First-principles data

According to r²SCAN+U, monoclinic Rb<sub>2</sub>FeP<sub>2</sub>O<sub>6</sub> in C2/m has a unit cell volume of 308.2 Å³, a number of atoms in the cell of 22 and a volume per atom of 14.01 Å³.
At the r²SCAN+D3 level, RbZr3I6 in P-1 shows a unit-cell volume of 700.4 Å³, a number of atoms in the cell of 20 and a volume per atom of 35.02 Å³.
According to MACE-MPA-0 (machine-learned potential), trigonal YAuOTe in P3m1 has a unit cell volume (Z = 1) of 94.04 Å³.
At the PET-OMAD-S (machine-learned potential) level, ZnZr2 in Fmmm shows a unit cell volume (12 atoms) of 236.1 Å³.
At the DFT (r2SCAN) level, beta-Ge<sub>3</sub>N<sub>4</sub> shows a unit cell volume of 172.6 Å³ and a number of formula units Z of 2.
At the DFT (r2SCAN) level, orthorhombic Pt<sub>2</sub>CuIn in Cmmm shows a unit-cell volume of 124.2 Å³ and a number of atoms in the cell of 8.
According to DFT (PBEsol), monoclinic In<sub>2</sub>Ga<sub>2</sub>S<sub>2</sub>TeSe in Pm has a conventional cell volume (8 atoms) of 194.4 Å³ and a volume per atom of 24.29 Å³.
At the DFT (r2SCAN) level, tetragonal Sr<sub>2</sub>ZnTe<sub>2</sub>F<sub>2</sub> in P-4m2 shows a cell volume (7 atoms) of 168.1 Å³ and a volume per atom of 24.01 Å³.
At the MACE-MPA-0 (machine-learned potential) level, cubic Li<sub>2</sub>LuIn in Fm-3m shows a volume of the unit cell (Z = 4) of 310.8 Å³.
At the PET-OMAD-S (machine-learned potential) level, tetragonal CsTlSe in P4/nmm shows a conventional cell volume of 218.8 Å³ and a number of formula units Z of 2.
At the DFT (PBEsol) level, cubic TiRuRhAl in F-43m shows a unit cell volume of 218.3 Å³ and a number of atoms in the cell of 16.
At the DFT (PBE) level, tetragonal Cr<sub>2</sub>GeO<sub>4</sub>F<sub>2</sub> in P4<sub>2</sub>/mnm shows a unit-cell volume (Z = 2) of 187.7 Å³.
At the DFT (PBEsol) level, tetragonal Hf<sub>5</sub>Ir<sub>4</sub>Pd in P4/mmm shows a cell volume V (Z = 1) of 170.2 Å³.
According to DFT (PBEsol), monoclinic HfSi<sub>3</sub>S<sub>8</sub> in C2/m has a unit-cell volume (24 atoms) of 426.3 Å³ and a volume per atom of 17.76 Å³.
At the DFT (PBEsol) level, tetragonal Cs<sub>2</sub>K<sub>2</sub>Mg<sub>4</sub>Sb<sub>3</sub>As in I4mm shows a unit cell volume of 781.1 Å³ and a number of formula units Z of 2.
According to SevenNet-0 (machine-learned potential), SnGe2S3 in I4/mmm has a unit-cell volume of 270.3 Å³ and a number of atoms in the cell of 12.